With r2SCAN+rVV10 with HSE06 band edges, we obtain for antimony-site zirconium (Zr_{Sb}) in trigonal antimony triiodide (chemical potential limit: equilibrium with host decomposition phases) a defect formation energy E^f for a mid-gap Fermi level of 0.27 eV. Calculations on gallium-site silicon (Si_{Ga}) in tetragonal CuGa2AsTe2 (I-4m2, no. 119) (under the most favorable growth conditions for the defect) with r2SCAN+rVV10 with HSE06 band edges yield a defect formation energy E^f for a mid-gap Fermi level of 0.83 eV. With r2SCAN with HSE06 band edges, we obtain for Ca on Na's site in Na2PtSe2 (Cmc21) (site 4a at 0 0.06 0, in the growth that favours it most) a defect formation energy E^f for a mid-gap Fermi level of 0.80 eV. Calculations on an oxygen monovacancy (V_{O}) in hexagonal gallium iodate (P63, no. 173) (Wyckoff 6c, x = 0.05, y = 0.22, z = 0.89, at equilibrium with the competing phases the host would decompose into) with r2SCAN with HSE06 band edges (remark: further charges may be stable) yield a defect formation energy E^f for a mid-gap Fermi level of 1.17 eV. With r2SCAN with HSE06 band edges, we obtain for Al on Zr's site in Zr3SiO8 (I-42m) (site 4d at 0 0.5 0.25, in the growth that favours it most) a defect formation energy E^f for a mid-gap Fermi level of 0.21 eV. Calculations on antimony-site oxygen (O_{Sb}) in tetragonal ordered AlSb0.5As0.5 (P-4m2, no. 115) (under the most favorable growth conditions for the defect) with r2SCAN+rVV10 with HSE06 band edges yield a defect formation energy E^f for a mid-gap Fermi level of 2.61 eV. Calculations on Ni on Zn's site in Ba2ZnGe2O7 (P-421m) (in the growth that favours it most) with r2SCAN with HSE06 band edges yield a defect formation energy E^f for a mid-gap Fermi level of 0.45 eV. Calculations on silicon-site aluminum (Al_{Si}) in monoclinic CuSi2P3 (Cc, no. 9) (4a site (0.01, 0.25, 0.5), most favorable growth conditions for the defect) with r2SCAN with HSE06 band edges yield a defect formation energy E^f for a mid-gap Fermi level of 0.30 eV. With r2SCAN with HSE06 band edges, we obtain for O vacancy in La3AlO6 (Cmc21) (site 8b at 0.16 0.01 0.27, in the growth that favours it most) a defect formation energy E^f for a mid-gap Fermi level of -0.83 eV. Calculations on a germanium monovacancy (V_{Ge}) in monoclinic Cu2CdGeTe3S (Cm, no. 8) (under the most favorable growth conditions for the defect) with r2SCAN+rVV10 with HSE06 band edges yield a defect formation energy E^f for a mid-gap Fermi level of 2.47 eV. Calculations on selenium-site arsenic (As_{Se}) in 2H-tungsten diselenide (P63/mmc, no. 194) (under the most favorable growth conditions for the defect) with r2SCAN+rVV10 with HSE06 band edges yield a defect formation energy E^f for a mid-gap Fermi level of 0.25 eV. With r2SCAN+rVV10 with HSE06 band edges, we obtain for tin-site aluminum (Al_{Sn}) in tetragonal Ag2BeSnSe4 (I-42m, no. 121) (under the most favorable growth conditions for the defect) (remark: further charges may be stable) a defect formation energy E^f for a mid-gap Fermi level of 0.25 eV.